DFT results

According to DFT (r2SCAN), FePt9Zn2 [P4/mmm] has a net moment of 0.0 μB/atom. At the DFT (r2SCAN) level, orthorhombic Ca3Ni2Sn2 [Pbcm] shows a resistivity times mean free path along worst axis of 113 ×10⁻¹⁶ Ω m². At the WC level, KAgAsCl6 [C2] (remark: doubtful: the average over energy may be far from the value at the Fermi level itself, and can even change the other way) shows a density of states within about 0.2 eV of the Fermi level of 0.579 states/eV per atom. At the HSE06+D3(BJ) level, monoclinic ordered Bi2S0.5Te2.5 [Cm] (under +2.25% shear between [010] and [001]) shows a calculated smallest direct gap of 0.866 eV. At the DFT (r2SCAN) level, La2MnPd3As4 [P-4m2] shows a density of 7.96 g/cm³. According to DFT (r2SCAN), MgRuGe [P4/nmm] has a states at the Fermi level of 0.31 per eV per atom. According to AM05, rhombohedral ordered Mg0.5Zn0.5S [R3m] (-1.5% isotropic strain within the (0001) plane) has a calculated band gap of 2.5 eV. At the r2SCAN + spin-orbit coupling level, electrons in the conduction band of triclinic CaH4P2O8 [P-1] shows a Seebeck coefficient at 300 K (doping 1e+18 per cm³) of -408 μV/K, a Seebeck coefficient at 300 K (doping 1e+19 per cm³) of -217 μV/K and a Seebeck coefficient at 300 K (doping 1e+20 per cm³) of -70 μV/K. At the DFT (r2SCAN) level, orthorhombic K3AuSn4 [Pmmn] shows a rms displacement at 298 K (Sn, a) of 0.175 Å, a rms displacement at 298 K (Sn, b) of 0.165 Å and a rms displacement at 298 K (Sn, c) of 0.129 Å. At the r2SCAN+rVV10 level, cubic TaN(100) on rhombohedral RbNdSe2(0001) (remark: this method failed a lab check: work of separation) shows a work of separation of 0.24 J/m². According to first-order quasi-harmonic phonons in HSE06 (with r2SCAN's k-mesh correction), defect chalcopyrite HgGa2Te4 has a volume at 300 K with vibrations by HSE06 of 33.06 Å³ per atom and a share of the positive part of the expansion at 300 K that modes with a negative Grüneisen parameter cancel, by HSE06 of 0.00 %. According to r2SCAN+rVV10, amorphous Al0.49Si0.32P0.19O1.85 (remark: a learned potential made the glass) has a density of 2.547 g/cm³, a Young's modulus of 85.267 GPa, a mean coordination of the cations of 4.151, a mean bond length of 1.686 Å and a formation energy of -2.950 eV/atom. According to DFT (PBEsol), the (100) surface of Mg2Cd3Te5 [C2] (20.4 Å film) has a surface energy of 0.5 J/m2. According to r2SCAN+rVV10, trigonal PtSe2(0001) on rhombohedral NaTlO2(10-14) (remark: this method failed a lab check: work of separation) has a work of separation of 0.418 J/m². According to DFT (r2SCAN), orthorhombic ordered Mg0.5Zn0.5Ga2 [Pmmm] has a unscreened plasma energy of free electrons of 9.92 eV, a least unscreened plasma energy over polarisations of 9.36 eV, a lowest plasmon of 13.30 eV, a plasmonic quality −ε1/ε2 at 633 nm of 1.5, a sunlight absorbed by an opaque piece of 12 % and a daylight through a 10 nm film of 9 %. According to DFT (r2SCAN), YAg6Zn6 [Immm] has a shear modulus of 30.0 GPa, a Young's modulus of 81.9 GPa, a Poisson ratio of 0.36, a density of 8.70 g/cm³, a hydrostatic bulk modulus of 99.8 GPa and a universal anisotropy index of 0.70. At the r2SCAN+U shifted to the HSE06 gap level, hexagonal FePO4 [P63mc] shows an onset of direct absorption at 1 per μm of 4.25 eV, a calculated onset above band gap of 0.00 eV, an onset of direct absorption at 10 per μm of 4.33 eV, a direct absorption at 589 nm of 0.00 per μm and an efficiency of an ideal solar cell 0.5 μm thick by direct absorption of 0.0 %. According to r2SCAN+rVV10, monoclinic ZnSbO2Br [P21/m] has a calculated least direct gap with spin-orbit coupling of 3.44 eV. According to r2SCAN+D3(BJ)-ATM, hexagonal ScTiN [P-6m2] has a volume of 14 Å³/atom. At the DFT (r2SCAN) level, orthorhombic La5AuIn2 [Pbam] shows a bulk modulus of 42 GPa. According to DFT (r2SCAN), triclinic CuPO3F [P-1] has a shear modulus of 18.0 GPa, a Young's modulus of 46.1 GPa, a Poisson ratio of 0.28, a density of 3.38 g/cm³, a hydrostatic bulk modulus of 24.7 GPa and a universal anisotropy index of 7.4. According to DFT (r2SCAN), a neutral Hg vacancy in HgCd5O6 [C2/m] (Hg-rich) has a defect formation energy of 2.3 eV. According to r2SCAN + spin-orbit coupling, p-type carriers in cubic HoPdBi [F-43m] (remark: The undoped crystal's own electrons and holes change the coefficient by 10 μV/K or more up to 10¹⁹ per cm³ at 300 K, up to 10²⁰ at 600 K and up to 10²⁰ at 900 K, and the second set's often at heavier doping and lower temperature too. Those values, of which some even have their sign reversed, hang on the gap, and on giving electrons and holes the same relaxation time. In the DFT code and without spin-orbit coupling, HSE06 gives these bands a gap of 0.15 eV) has a highest power factor over relaxation time (with a coefficient of at least 100 microvolt per K, 300 K) of 3.0 ×10¹⁰ W/(m K² s), a highest power factor over relaxation time (with a coefficient of at least 100 microvolt per K, 600 K) of 9.2 ×10¹⁰ W/(m K² s) and a highest power factor over relaxation time (with a coefficient of at least 100 microvolt per K, 900 K) of 16 ×10¹⁰ W/(m K² s). At the r2SCAN+rVV10 level, monoclinic C2H2N8O3Pb [C2/c] shows a mean on site force constant (Pb) of 68 N/m, a mean on site force constant (C) of 822 N/m, a mean on site force constant (O) of 385 N/m, a mean on site force constant (N) of 633 N/m and a mean on site force constant (H) of 266 N/m. According to DFT (PBEsol), GaSb has a lattice constant a of 6.111 Å. Measurements on it find a = 6.1 Å (zincblende, 298 K). At the TASK level, MgHg2S3 [P3m1] shows a mean electron mass of 0.16 m_e. At the HSE06 + spin-orbit coupling level, p-type carriers in orthorhombic Li4Ca(BO3)2 [Pnnm] (remark: The holes are so heavy that they may hop rather than move in bands, which the calculation assumes) shows a Seebeck coefficient at 600 K (doping 1e+18 per cm³) of 896 μV/K, a Seebeck coefficient at 600 K (doping 1e+19 per cm³) of 698 μV/K, a Seebeck coefficient at 600 K (doping 1e+20 per cm³) of 499 μV/K and a Seebeck coefficient at 600 K (doping 1e+21 per cm³) of 301 μV/K. At the MACE-MPA-0 (machine-learned potential) level, MnAl6Ga2 [P-62m] shows a lowest optical phonon at the zone centre (negative if imaginary) of 91.38 cm⁻¹. According to hybrid DFT (HSE06), a (010)-oriented orthorhombic La3AlO6 surface [Cmc21] (terminated by 2 O over O, from the bulk band edges) has a surface ionization energy of 6.3 eV. According to DD-RSH-CAM, Li incorporated on the Mg sublattice in clinopyroxene MgGeO3 [C2/c] (4e (0, 0.73, 0.25)) (remark: further charges may be stable) has a transition level above valence band (0/-1) of 2.46 eV and a transition level below conduction band (0/-1) of 4.17 eV. At the DFT (r2SCAN) level, orthorhombic Mg6IrIn2 [Immm] shows a calculated band gap of 0.0 eV. At the DFT (PBEsol) level, monoclinic Na3GaP2O8 [C2/m] shows a calculated smallest direct gap of 4.372 eV.